Simulation summary

With PET-OMat-S (machine-learned potential), we obtain for Cu₃In₃SeS₅ (P31m, trigonal) a bulk modulus of 59 GPa. Calculations on LaYNpO6 (P-31c) with r2SCAN meta-GGA yield a Np atomic magnetic moment μ(Np) of 1.02 Bohr magnetons and an O atomic magnetic moment μ(O) of -0.04 Bohr magnetons. Calculations on Ba₃Mg₃AsN₂H₃ (R3, rhombohedral) with HISS yield a V/N of 18.7 Å³/atom. With r2SCAN+U+rVV10, we obtain for FeI₂F₂ (Cmmm, orthorhombic) a number of electrons in occupied 3d states per Fe atom of 5.8, an occupied Fe 3d band center relative to the Fermi level of -6.61 eV, a number of electrons in occupied 5p states per I atom of 5.0, an occupied I 5p band center relative to the Fermi level of -2.66 eV, a number of electrons in occupied 2p states per F atom of 5.7 and an occupied F 2p band center relative to the Fermi level of -4.16 eV. Calculations on Ho₆MnTe₂ (P6̄2m, hexagonal) with r2SCAN+rVV10 (remark: 4f levels left out) yield a theoretical band gap in the presence of spin-orbit coupling of 0.00 eV. Calculations on delafossite YCuO₂ (R3̄m, rhombohedral) (at 300 K) with r2SCAN meta-GGA yield a κ_lat of 20 W/m-K, a κ_lat without phonon-isotope scattering of 21 W/m-K, a phonon thermal conductivity for a grain size of 100 nm of 9.8 W/m-K, a thermal diffusivity due to phonons of 9.3 mm²/s, an isochoric heat capacity per unit volume of 2.20 MJ/(m³ K) and a heat-capacity-weighted anharmonic linewidth (% of frequency) of 1.8. With DFT (PBEsol), we obtain for Cs₂NaAuO (P4/mmm, tetragonal) a modulus of rigidity (Hill average) of 11.08 GPa, a VRH-averaged elastic modulus E of 28.02 GPa, an elastic tensor component C11 of 40.08 GPa, an elastic tensor component C12 of 7.11 GPa and an elastic tensor component C13 of 8.74 GPa. Calculations on PdCu₂ (I4/mmm, tetragonal) with DFT (PBEsol) yield a ρ_ph(300 K) in the ab plane of 2.369 μΩ-cm, a phonon-limited resistivity along the c axis at 300 K of 2.058 μΩ-cm, a λ of 0.104 and a mean free path of electrons at 300 K of 45.63 nm. With r2SCAN with HSE06 band edges, we obtain for W on Sb's site in PbSb2O6-type CaSb2O6 (P-31m) an unpaired electron count at charge +1 of 0.00 and an unpaired electron count at charge 0 of 1. With r2SCAN meta-GGA, we obtain for Ba3Pt2Zn3 (Cmcm) an interband ε_2 at 3 eV of 7.6 and an interband ε_2 at 5 eV of 3.4. With r2SCAN+rVV10, we obtain for FeTaTe₃ (P2₁/m, monoclinic) a number of electrons in occupied 3d states per Fe atom of 6.7, a DOS-weighted average of E − E_VBM over occupied Fe 3d states of -3.02 eV, a number of electrons in occupied 5d states per Ta atom of 4.0, a DOS-weighted average of E − E_VBM over occupied Ta 5d states of -2.73 eV, a number of electrons in occupied 5s states per Te atom of 1.8 and a DOS-weighted average of E − E_VBM over occupied Te 5s states of -11.48 eV. With r2SCAN meta-GGA, we obtain for Ag₈Zn₂Sn (C2/m, monoclinic) a N(E_F) including spin-orbit coupling of 0.24 per eV per atom. With r2SCAN meta-GGA, we obtain for cherepanovite (RhAs) an average DOS within approximately ±0.2 eV of the Fermi level of 0.435 states/eV per atom. Calculations on MnPd₄Ag (C2/m, monoclinic) with r2SCAN meta-GGA yield a manganese 3d density of states at the Fermi energy per eV per manganese atom of 0.098, a palladium 4d density of states at the Fermi energy per eV per palladium atom of 0.56 and a silver 4d density of states at the Fermi energy per eV per silver atom of 0.045. With r2SCAN meta-GGA, we obtain for Sc₃HfRu₄ (R3̄m, rhombohedral) a ρλ along the worst axis of 8.74 ×10⁻¹⁶ Ω m². With r2SCAN meta-GGA, we obtain for the Mössbauer signal from 193Ir nuclei in WFe₂Ir (P4/mmm, tetragonal) an isomer shift (IS) at the Ir site relative to Ir metal of 1.28 mm/s. With r2SCAN meta-GGA, we obtain for Ba2HoTaO6 (I4/m) an effective mass of holes in the a–b plane of 2.9 m₀ and a hole eff. mass (c direction) of 2.0 m₀. With r2SCAN+rVV10 shifted to the HSE06 gap, we obtain for SrLaSe₂F (P4/nmm, tetragonal) a refractive index in the long-wavelength limit of 2.33, an electronic contribution to the dielectric constant of 5.43, a real part of the complex refractive index at 589 nm of 2.46, a static electronic birefringence of 0.074, a birefringence (λ = 589 nm) of 0.123 and a lowest photon energy with direct absorption coefficient α_dir ≥ 1 μm⁻¹ of 0.80 eV. Calculations on Cu₄N (Pm3̄m, cubic) (on the lattice of Co4N) with TM yield an average DOS within approximately ±0.2 eV of the Fermi level of 0.296 states/eV per atom. Calculations on Ba3Pd6In5 (Immm) with isotropic Eliashberg theory in r2SCAN yield a superconducting transition temperature from isotropic Eliashberg theory of 0.8 K. With PBEsol+U, we obtain for LaIr (P6₃/mmc, hexagonal) a V/N of 24.3 Å³/atom. Calculations on La₃BiO₆ (R3̄, rhombohedral) with r2SCAN meta-GGA yield a V/N of 18.1 Å³/atom. Calculations on ZnSeO₄ (Pnma, orthorhombic) with r2SCAN meta-GGA yield a shear modulus of 34.0 GPa, an E of 87.8 GPa, a Poisson ratio of 0.29, a crystal density of 4.63 g/cc, a B of 65.4 GPa and an elastic anisotropy index Aᵁ of 0.30. Calculations on Er₂SiO₄S (Cmce, orthorhombic) with r2SCAN meta-GGA yield an average second-order on-site IFC of Er atoms of 198 N/m, an average second-order on-site IFC of Si atoms of 768 N/m, an average second-order on-site IFC of O atoms of 290 N/m and an average second-order on-site IFC of S atoms of 132 N/m.